crystal  symmetry  case  method  remark  result  experimental value
amorphous Si0.79Al0.21O1.111N0.523  -  -  r2SCAN+rVV10  a learned potential made the glass  phonon entropy at 300 K 1.49 k_B per atom; zero-point vibrational energy (ZPVE) 104 meV/atom  -
SrCrP2O7  P21/c  -  r2SCAN+U  -  entropy of lattice vibrations at 50 K 13 J/(mol K); entropy of lattice vibrations at 100 K 51 J/(mol K); entropy of lattice vibrations at 200 K 128 J/(mol K); entropy of lattice vibrations at 298 K 192 J/(mol K); entropy of lattice vibrations at 600 K 341 J/(mol K); entropy of lattice vibrations at 1000 K 469 J/(mol K)  -
CsLiSO3·2H2O  Cm  -  r²SCAN  -  entropy of lattice vibrations at 50 K 37 J/(mol K); entropy of lattice vibrations at 100 K 86 J/(mol K); entropy of lattice vibrations at 200 K 167 J/(mol K); entropy of lattice vibrations at 298 K 229 J/(mol K); entropy of lattice vibrations at 600 K 372 J/(mol K); entropy of lattice vibrations at 1000 K 496 J/(mol K)  -
BaCaP4O12  P21/c  -  r²SCAN  -  constant-volume heat capacity at 50 K 58 J/(mol K); constant-volume heat capacity at 100 K 128 J/(mol K); constant-volume heat capacity at 200 K 227 J/(mol K); constant-volume heat capacity at 298 K 288 J/(mol K); constant-volume heat capacity at 600 K 382 J/(mol K); constant-volume heat capacity at 1000 K 421 J/(mol K)  -
GeMoTe6  C2/m  -  r2SCAN+rVV10  -  distance to the convex hull 67 meV/atom; cohesive energy of the solid 3.20 eV atom⁻¹; density of states at the Fermi energy 0.40 per eV per atom; γ_band 7.44 mJ/(mol K²); theoretical density 6.73 g/cm^3; formation energy with SOC -0.060 eV atom⁻¹  -
CaMgRh2O5  P2/m  -  PET-MAD, harmonic, at constant volume, on a structure that the potential relaxed and DFT didn't  -  MLIP harmonic CV(298 K) 168.3 J/(mol K)  -
stannite Cu2CdSiTe4  I-42m  -  r2SCAN+rVV10, harmonic, at constant volume  -  CV(298 K) from r2SCAN harmonic phonons 189.6 J/(mol K)  -
YHfNi2P2  P63/mmc  -  r²SCAN  -  distance to the convex hull 5 meV/atom; cohesive energy of the solid 5.67 eV atom⁻¹; density of states at the Fermi energy 0.40 per eV per atom; γ_band 5.58 mJ/(mol K²); theoretical density 7.93 g/cm^3; formation energy with SOC -1.241 eV atom⁻¹  -
TaNiB2  Pnma  -  r²SCAN  -  distance to the convex hull 0.0 meV/atom; cohesive energy of the solid 6.92 eV atom⁻¹; density of states at the Fermi energy 0.21 per eV per atom; γ_band 1.92 mJ/(mol K²); theoretical density 11.46 g/cm^3; formation energy with SOC -0.671 eV atom⁻¹  TaNiB2 (phase not stated): density = 10.1 g/cm³
Ca4C3S  P1  -  r²SCAN  -  distance to the convex hull 100 meV/atom; cohesive energy of the solid 4.96 eV atom⁻¹; density of states at the Fermi energy 0.04 per eV per atom; γ_band 0.72 mJ/(mol K²); theoretical density 2.36 g/cm^3  -
NiZrGeAs  P4/nmm  -  PBEsol+DMFT  -  Sommerfeld coefficient γ 7.660 mJ/(mol K²)  -
Cu2SnSeS2  Cmc21  -  r²SCAN  -  constant-volume heat capacity at 50 K 51.6 J/(mol K); constant-volume heat capacity at 100 K 94.2 J/(mol K); constant-volume heat capacity at 200 K 129.0 J/(mol K); constant-volume heat capacity at 298 K 139.2 J/(mol K); constant-volume heat capacity at 600 K 147.0 J/(mol K); constant-volume heat capacity at 1000 K 148.8 J/(mol K)  -
Hf3V2C2N3  R3m  -  PBEsol+DMFT  -  Sommerfeld coefficient γ 10.00 mJ/(mol K²)  -
Al2B4N5P  R3  -  GGA-PBEsol  -  lowest optical phonon frequency at Γ (imaginary shown as negative) 236.2 cm^-1; average ε∞ 5.803; orientation-averaged linear thermal expansion coefficient αL(300 K) 3.148 ×10⁻⁶ K⁻¹; macroscopic Grüneisen parameter at 300 K 0.768; isobaric heat capacity at 300 K 159.6 J/(mol K); entropy (298.15 K) 97.67 J/(mol K)  -
Ru3Ir5  Cmmm  -  r²SCAN  -  distance to the convex hull 11 meV/atom; cohesive energy of the solid 6.85 eV atom⁻¹; density of states at the Fermi energy 0.95 per eV per atom; γ_band 17.92 mJ/(mol K²); theoretical density 18.84 g/cm^3; formation energy with SOC -0.046 eV atom⁻¹  -
BaSr2Zn2  C2/m  -  r²SCAN  -  distance to the convex hull 67 meV/atom; cohesive energy of the solid 1.81 eV atom⁻¹; density of states at the Fermi energy 0.92 per eV per atom; γ_band 10.85 mJ/(mol K²); theoretical density 3.80 g/cm^3  -
Co3NiCu3  Imm2  -  PBEsol+DMFT  -  Sommerfeld coefficient γ 59.269 mJ/(mol K²)  -
MAX-phase Ti2GaC  -  -  r²SCAN  -  300 K volume 13.74 Å^3/atom; mass density at 300 K 5.36 g/cm^3; bulk modulus K0 in the static approximation 150 GPa; B(0 K) 147 GPa; B(300 K) 145 GPa; heat capacity at constant pressure (T = 300 K) 81.2 J/(mol K)  -
LaCr(PO4)2  P-3  -  r2SCAN+U  -  constant-volume heat capacity at 50 K 31 J/(mol K); constant-volume heat capacity at 100 K 80 J/(mol K); constant-volume heat capacity at 200 K 151 J/(mol K); constant-volume heat capacity at 298 K 196 J/(mol K); constant-volume heat capacity at 600 K 258 J/(mol K); constant-volume heat capacity at 1000 K 282 J/(mol K)  -
La8Mg2In  C2/m  -  r²SCAN  -  distance to the convex hull 35 meV/atom; cohesive energy of the solid 3.55 eV atom⁻¹; density of states at the Fermi energy 1.04 per eV per atom; γ_band 27.0 mJ/(mol K²); theoretical density 5.60 g/cm^3  -
dibismuth triselenide (Bi2Se3)  P21/m  -  r2SCAN+rVV10  -  entropy of lattice vibrations at 50 K 48.0 J/(mol K); entropy of lattice vibrations at 100 K 108.0 J/(mol K); entropy of lattice vibrations at 200 K 186.0 J/(mol K); entropy of lattice vibrations at 298 K 234.0 J/(mol K); entropy of lattice vibrations at 600 K 320.0 J/(mol K); entropy of lattice vibrations at 1000 K 383.5 J/(mol K)  Bi2Se3 (R-3m): standard entropy = 243.5 J/(mol K) (single crystal, 298.15 K, third law heat capacity)
CoPd3  Imm2  -  r²SCAN  -  distance to the convex hull 55 meV/atom; cohesive energy of the solid 4.23 eV atom⁻¹; density of states at the Fermi energy 0.75 per eV per atom; γ_band 7.08 mJ/(mol K²); theoretical density 10.98 g/cm^3  -
V2MoMn  -  (110)-oriented slab, thickness ≈ 8 Å, Hf substituted for the outermost Mn  PBEsol+DMFT  -  Sommerfeld coefficient γ 11.424 mJ/(mol K²)  -
NaIn7Sb7  P-3m1  -  r2SCAN+rVV10, harmonic, at constant volume  -  CV(298 K) from r2SCAN harmonic phonons 363 J/(mol K)  -
Mg4IrPdSi2  P-6m2  -  r²SCAN  -  gravimetric heat capacity (T = 300 K) 0.405 kJ/(kg K); Cel 0.8 J/(mol K)  -
Co2Ga3  P4  double counting: fixed, bands: pbesol, kelvin: 600  PBEsol+DMFT at 600 K with a fixed double counting  -  spectral weight on magnetic ions normalised to the total at the poorer edge of the DMFT energy gap, assigned 0 if there is no gap or a broad band sets it 0.00 %; electronic heat capacity coefficient by DMFT 15.5 mJ/(mol K²)  -
amorphous (Al2O3)0.6(Ta2O5)0.4  -  -  r2SCAN+rVV10  a learned potential made the glass  phonon entropy at 300 K 2.01 k_B per atom; zero-point vibrational energy (ZPVE) 82.2 meV/atom  -
YbPSe4  P-1  -  r2SCAN+rVV10  -  distance to the convex hull 14 meV/atom; cohesive energy of the solid 3.61 eV atom⁻¹; density of states at the Fermi energy 0.49 per eV per atom; γ_band 7.02 mJ/(mol K²); theoretical density 5.51 g/cm^3; formation energy with SOC -0.858 eV atom⁻¹  -
LaMgAgSn2  I-4m2  -  r²SCAN  -  distance to the convex hull 41 meV/atom; cohesive energy of the solid 3.51 eV atom⁻¹; density of states at the Fermi energy 0.64 per eV per atom; γ_band 7.55 mJ/(mol K²); theoretical density 6.61 g/cm^3; formation energy with SOC -0.504 eV atom⁻¹  -
Mg2Pt2Zn3  C2/m  -  r²SCAN  -  distance to the convex hull 48 meV/atom; cohesive energy of the solid 3.30 eV atom⁻¹; density of states at the Fermi energy 0.22 per eV per atom; γ_band 3.64 mJ/(mol K²); theoretical density 10 g/cm^3; formation energy with SOC -0.538 eV atom⁻¹  -
NiGa5  I4/mcm  -  r²SCAN  -  entropy of lattice vibrations at 50 K 27.6 J/(mol K); entropy of lattice vibrations at 100 K 84.0 J/(mol K); entropy of lattice vibrations at 200 K 170.4 J/(mol K); entropy of lattice vibrations at 298 K 226.2 J/(mol K); entropy of lattice vibrations at 600 K 328.8 J/(mol K); entropy of lattice vibrations at 1000 K 404.4 J/(mol K)  -
ordered Ge0.25Sn0.75O2  Pmmm  -  GGA-PBEsol  -  lowest optical phonon frequency at Γ (imaginary shown as negative) 84.46 cm^-1; orientation-averaged linear thermal expansion coefficient αL(300 K) 4.120 ×10⁻⁶ K⁻¹; macroscopic Grüneisen parameter at 300 K 0.892; isobaric heat capacity at 300 K 56.19 J/(mol K); entropy (298.15 K) 54.84 J/(mol K)  -